First-principles data

With GGA-PBEsol, we obtain for orthorhombic NbAu₂ [Cmcm] a lowest zone-centre optic mode frequency (negative when imaginary) of 68.61 cm⁻¹, a dimensionless electron–phonon coupling λel-ph of 0.488 and an electron mean free path at 300 K of 3.847 nm.
With HSEsol, we obtain for hexagonal Ta₄GaC₂P [P6̄m2] a lowest zone-centre optic mode frequency (negative when imaginary) of 84.19 cm⁻¹.
Calculations on tetragonal TiNbMoZn [P4mm] (-3% uniaxial strain along [001]) with HSE06 hybrid DFT yield a lowest zone-centre optic mode frequency (negative when imaginary) of 145.1 cm⁻¹.
Calculations on orthorhombic Nb₃InN [Cmcm] with PET-MAD-S 1.6 (machine-learned potential) yield a lowest zone-centre optic mode frequency (negative when imaginary) of 75.44 cm⁻¹.
When ZnS (phase not stated) is measured, the refractive index is 2.37 (single value). When ZnS (wurtzite, P63mc) is measured, the size of the birefringence is 0.02. When ZnS (zinc blende, F-43m) is measured, the electronic permittivity is 5.1. Calculations on 18R-zinc(II) sulfide with r2SCAN meta-GGA yield a lowest zone-centre optic mode frequency (negative when imaginary) of 43.27 cm⁻¹, a mean electronic dielectric constant ε∞ of 5.415, a polarization-averaged long-wavelength refractive index of 2.327 and a Δn (ne − no) of 0.008.
Calculations on trigonal Nb₂Ru [P3̄m1] (on the lattice of Hf2Ru) with MACE-MPA-0 (machine-learned potential) yield a lowest zone-centre optic mode frequency (negative when imaginary) of 110.5 cm⁻¹.
Calculations on tetragonal Ca₈Cu₃Ag [P422] with GGA-PBEsol yield a lowest zone-centre optic mode frequency (negative when imaginary) of -62.86 cm⁻¹.
Calculations on monoclinic NaO₂Cl [C2/c] (-0.5% uniaxial strain along [001]) with r2SCAN meta-GGA yield a lowest zone-centre optic mode frequency (negative when imaginary) of 78.79 cm⁻¹, a mean electronic dielectric constant ε∞ of 2.550 and a polarization-averaged long-wavelength refractive index of 1.597.
With MACE-MPA-0 (machine-learned potential), we obtain for delta-Al₃Ni₂ (+2.25% shear strain between [0001] and [11-20]) a lowest zone-centre optic mode frequency (negative when imaginary) of 179.8 cm⁻¹.
With PET-OMat-S (machine-learned potential), we obtain for tetragonal Na₂CdI₄ [I4̄2m] a lowest zone-centre optic mode frequency (negative when imaginary) of 19.73 cm⁻¹.
With GGA-PBEsol, we obtain for wurtzite-derived Mg₂PN₃ (+2% biaxial strain in the (100) plane) a lowest zone-centre optic mode frequency (negative when imaginary) of 220.1 cm⁻¹, a mean phonon thermal conductivity κph at a temperature of 300 K of 23.89 W/(m K) and an average lattice thermal conductivity of the isotopically pure crystal at 300 K of 24.45 W/(m K).
With rVV10, we obtain for trigonal Ge₂Bi₂Te₅ a lowest zone-centre optic mode frequency (negative when imaginary) of -55.32 cm⁻¹.
Calculations on orthorhombic ordered Cd₀.₈Zn₀.₂S₀.₈Te₀.₂ [Imm2] with r2SCAN meta-GGA yield a lowest zone-centre optic mode frequency (negative when imaginary) of 29.27 cm⁻¹.
Calculations on trigonal Ga₂BP₃ [P3m1] (-0.75% biaxial strain in the (0001) plane) with GGA-PBEsol yield a lowest zone-centre optic mode frequency (negative when imaginary) of 74.35 cm⁻¹, a mean phonon thermal conductivity κph at a temperature of 300 K of 34.12 W/(m K), an in-plane (⊥ c) lattice thermal conductivity at 300 K of 33.90 W/(m K), a lattice thermal conductivity in the c direction at 300 K of 34.55 W/(m K) and an average lattice thermal conductivity of the isotopically pure crystal at 300 K of 35.97 W/(m K).
Calculations on hexagonal HfTe₂ (hafnium ditelluride) [P6₃mc] (+1% biaxial strain in the (0001) plane) with r2SCAN+rVV10 yield a lowest zone-centre optic mode frequency (negative when imaginary) of 16.30 cm⁻¹.
Calculations on hexagonal LaCuSi [P6₃/mmc] (-4.5% uniaxial strain along [11-20], other dimensions held) with GGA-PBEsol yield a lowest zone-centre optic mode frequency (negative when imaginary) of 75.27 cm⁻¹.
With GGA-PBEsol, we obtain for rhombohedral B₅P₃Sb₂ [R3m] a lowest zone-centre optic mode frequency (negative when imaginary) of 79.12 cm⁻¹.
Calculations on cubic SrHfF₆ [Fm3̄m] (started as Fm-3m) with GGA-PBEsol yield a lowest zone-centre optic mode frequency (negative when imaginary) of 29.55 cm⁻¹, a mean electronic dielectric constant ε∞ of 1.901, a polarization-averaged long-wavelength refractive index of 1.379 and a Δn (ne − no) of 0.000.
Calculations on scheelite-type BaMoO4 [I41/a] (+2.4% uniaxial strain along [100]) with GGA-PBEsol yield a lowest zone-centre optic mode frequency (negative when imaginary) of 75.92 cm⁻¹, a mean electronic dielectric constant ε∞ of 3.659 and a polarization-averaged long-wavelength refractive index of 1.913.
With HSEsol, we obtain for triclinic HgGaAlSeTe₃ [P1] a lowest zone-centre optic mode frequency (negative when imaginary) of 42.96 cm⁻¹.
With MACE-MPA-0 (machine-learned potential), we obtain for cubic LaNi₂ [Fd3̄m] (on the lattice of LaRh2) a lowest zone-centre optic mode frequency (negative when imaginary) of 60.73 cm⁻¹.
With GGA-PBEsol, we obtain for orthorhombic HgZn₂Sn₂Te₅ [Imm2] a lowest zone-centre optic mode frequency (negative when imaginary) of -76.05 cm⁻¹.
With SevenNet-0 (machine-learned potential), we obtain for full-Heusler VRu₂Si (at 7.5 GPa) (remark: not the ground state) a lowest zone-centre optic mode frequency (negative when imaginary) of 85.95 cm⁻¹.
Calculations on CoNiAg [Imm2] (on the lattice of CoNiCu) with MACE-MPA-0 (machine-learned potential) yield a lowest zone-centre optic mode frequency (negative when imaginary) of 175.3 cm⁻¹.
Calculations on rhombohedral CdZn₃SiO₆ [R3m] with r2SCAN meta-GGA yield a lowest zone-centre optic mode frequency (negative when imaginary) of 33.44 cm⁻¹.
With GGA-PBEsol, we obtain for ZnIr2Se4 [Fd-3m] a lowest zone-centre optic mode frequency (negative when imaginary) of 86.23 cm⁻¹ and a Δn (ne − no) of 0.000.
Calculations on orthorhombic Ga₂S₂Se [Imm2] with GGA-PBEsol yield a lowest zone-centre optic mode frequency (negative when imaginary) of 41.59 cm⁻¹, a mean phonon thermal conductivity κph at a temperature of 300 K of 8.176 W/(m K) and an average lattice thermal conductivity of the isotopically pure crystal at 300 K of 8.412 W/(m K).
Calculations on FeCr2SnO6 [R3] with GGA-PBEsol yield a lowest zone-centre optic mode frequency (negative when imaginary) of 167.1 cm⁻¹.
With GGA-PBEsol, we obtain for rock-salt SnSe [Fm-3m] (-4.5% uniaxial strain along [111]) a lowest zone-centre optic mode frequency (negative when imaginary) of 30.11 cm⁻¹.
Calculations on tetragonal K₅AgO₂S [P4/mmm] with SevenNet-l3i5 (machine-learned potential) yield a lowest zone-centre optic mode frequency (negative when imaginary) of 33.55 cm⁻¹.
With PET-OMAD-S (machine-learned potential), we obtain for monoclinic ordered Ba₀.₅Sr₀.₅MoO₄ [Pm] (+1.6% biaxial strain in the (100) plane, other dimensions held) a lowest zone-centre optic mode frequency (negative when imaginary) of 31.99 cm⁻¹.
Calculations on monoclinic ordered Cd₀.₂₅Zn₀.₇₅Se₀.₇₅Te₀.₂₅ [Cm] with GGA-PBEsol yield a lowest zone-centre optic mode frequency (negative when imaginary) of 29.13 cm⁻¹.